Q: What does HSEsol give for thoreaulite (Ta₂SnO₆)?
A: The cell volume V (Z = 4) is 455.8 Å³.

Task: estimate the r2SCAN result for SnIrRhTi [#119].
Answer: cell volume V 125.0 Å³ and number of atoms in the cell 8

Q: What does LDA give for Os [P63/mmc]?
A: The cell volume V (2 atoms) is 27.12 Å³ and the volume per atom is 13.56 Å³.

Q: What does r2SCAN give for SnHg₂NiLi₄ [#160]?
A: The cell volume V (hexagonal axes, Z = 3) is 393.8 Å³ and the volume per atom is 16.41 Å³.

Task: estimate the r2SCAN result for CuHf₃ [#123].
Answer: cell volume V (Z = 1) 77.75 Å³

Task: estimate the r²SCAN+D4 result for mercury(II) cyanamide [#14].
Answer: cell volume V (16 atoms) 244.8 Å³

Task: estimate the SevenNet-l3i5 (machine-learned potential) result for Sn₂Pd₄MgSr [#166].
Answer: cell volume V (hexagonal axes, 24 atoms) 493.9 Å³

Task: estimate the r²SCAN+D3(BJ) result for BiAs₃S₂Te₄ [#160].
Answer: cell volume V (hexagonal axes, Z = 3) 793.6 Å³ and volume per atom 26.45 Å³

Task: estimate the PET-OMat-S (machine-learned potential) result for Ni₂ZrLaGe₂ [#164].
Answer: cell volume V (6 atoms) 111.3 Å³

Q: What does PBE give for tungsten triselenide [#113]?
A: The cell volume V is 697.1 Å³, the number of atoms in the cell is 16 and the volume per atom is 43.57 Å³.

Q: What does r²SCAN+SOC give for Pd₃TaTi₂Ge₃ [#38]?
A: The cell volume V is 280.7 Å³ and the number of formula units Z is 2.

Task: estimate the LDA result for InHf₂ [#194].
Answer: cell volume V 121.6 Å³ and number of formula units Z 2

Task: estimate the r2SCAN result for TaTi₃O [#221].
Answer: cell volume V 72.00 Å³ and number of atoms in the cell 5

Task: estimate the r2SCAN result for WGeSi₂O₈ [#156].
Answer: cell volume V 243.4 Å³ and number of atoms in the cell 12

Q: What does PBEsol give for YLaPo₂ [#123]?
A: The cell volume V (Z = 1) is 131.8 Å³.

Task: estimate the PET-MAD-S 1.6 (machine-learned potential) result for In₇As₂Bi₅ [#160].
Answer: cell volume V (hexagonal axes, 42 atoms) 1485 Å³

Task: estimate the r²SCAN+rVV10 result for PuSO₇Te [#14].
Answer: cell volume V 520.0 Å³, number of atoms in the cell 40 and volume per atom 13.00 Å³

Task: estimate the PET-MAD-S 1.6+D3(BJ) (machine-learned potential) result for C₈H₁₂ [#15].
Answer: cell volume V (Z = 4) 638.5 Å³

Task: estimate the PET-OMAD-S (machine-learned potential) result for CuO [P42/mmc].
Answer: cell volume V (Z = 2) 42.68 Å³ and volume per atom 10.67 Å³

Task: estimate the r²SCAN+U result for TiGeMoO₆ [#33].
Answer: cell volume V (36 atoms) 369.7 Å³

Task: estimate the HSE06+D3 result for SrTaO2N [P212121].
Answer: cell volume V (20 atoms) 254.8 Å³

Task: estimate the r²SCAN+rVV10 result for FeAg₂SbC₂O₄F₁₂ [#8].
Answer: cell volume V 697.4 Å³ and number of atoms in the cell 44

Task: estimate the r2SCAN result for Mg2Cd3SSe4 [Imm2].
Answer: cell volume V 541.4 Å³, number of formula units Z 2 and volume per atom 27.07 Å³

Q: What does r²SCAN+rVV10 give for PtW2Te3Se3 [R3]?
A: The cell volume V (hexagonal axes, Z = 3) is 656.6 Å³.

Q: What does optB88-vdW give for TaTiGe₂Si₂ [#22]?
A: The cell volume V is 375.8 Å³, the number of formula units Z is 4 and the volume per atom is 15.66 Å³.

Q: What does r2SCAN give for TiCu₂Ag₂S₄ [#121]?
A: The cell volume V (Z = 2) is 357.3 Å³.

Q: What does r2SCAN give for Sn₃S [#25]?
A: The cell volume V (4 atoms) is 108.3 Å³.

Q: What does r2SCAN give for Ga₂Mn₂C [#194]?
A: The cell volume V is 126.0 Å³, the number of atoms in the cell is 10 and the volume per atom is 12.60 Å³.

Q: What does r²SCAN+rVV10 give for NeMoI3 [P-6]?
A: The cell volume V is 353.7 Å³ and the number of atoms in the cell is 10.

Task: estimate the HSE06 result for Ag₂S₃ [#15].
Answer: cell volume V 538.0 Å³ and number of formula units Z 4

Task: estimate the r2SCAN result for Ru₆Nb₂Ta₃Cu [#99].
Answer: cell volume V 184.1 Å³ and number of atoms in the cell 12

Task: estimate the PBEsol result for TiTaHf₂O₈ [#25].
Answer: cell volume V 125.9 Å³ and number of formula units Z 1